Simulation summary

Mo3 S6 Se2 Ti1 (Pm), neutral titanium-on-molybdenum antisite (site 3 of 3), 24-atom simulation cell by TM -> density of states within about 0.4 eV of the Fermi energy 0.558 states/eV per atom
Ni2 Pt1 Sc3 (P4/mmm), zirconium-for-scandium substitution (8-fold site), 1 in every 12 substituted by DFT (LDA) -> density of states within about 0.4 eV of the Fermi energy 0.723 states/eV per atom
Cu4 Gd1 Sc1 (Pmma) by DFT-PBEsol -> density of states within about 0.4 eV of the Fermi energy 0.724 states/eV per atom, spin polarization near the Fermi level -6.49 %, maximum local spin moment 7.009 Bohr magnetons, total energy with respect to the Pmna-ordered phase -6.791 meV per atom
Ir4 Mg2 Si4 Sr1 (I-42m), external pressure of 5 GPa by DFT-r2SCAN -> density of states within about 0.4 eV of the Fermi energy 0.357 states/eV per atom
IrCu11 (P-62m), on the lattice of IrCo11 by DFT-r2SCAN -> density of states within about 0.4 eV of the Fermi energy 0.383 states/eV per atom
Au9InSn2 (P-6m2), -3% biaxial strain in the (0001) plane by DFT-r2SCAN -> density of states within about 0.4 eV of the Fermi energy 0.308 states/eV per atom, mean in-plane stress σ∥ (positive = tensile) -1.350 GPa
Cu3 Pd13 (Amm2) by DFT-r2SCAN -> density of states within about 0.4 eV of the Fermi energy 1.385 states/eV per atom
ZrTi6N7 (I4/mmm), C substituting for N (site 1 of 4), 14.3% C by r²SCAN+SOC -> density of states within about 0.4 eV of the Fermi energy 0.375 states/eV per atom
Se5 Y6 Zn1 (C2/m), neutral missing yttrium atom (site 1 of 2), 36-atom simulation cell by LDA (VWN) -> density of states within about 0.4 eV of the Fermi energy 0.417 states/eV per atom
ordered Hf0.5Ti0.5V3 (P4mm), 1:1 superlattice by MN15-L -> density of states within about 0.4 eV of the Fermi energy 1.469 states/eV per atom
Ge1 Nb1 Pt1 (Pnma) by DFT-r2SCAN -> density of states within about 0.4 eV of the Fermi energy 0.554 states/eV per atom
Al3 La2 Zn5 (C222), germanium-for-aluminum substitution (5-fold site), 1 in every 9 substituted by DFT-PBEsol -> density of states within about 0.4 eV of the Fermi energy 0.416 states/eV per atom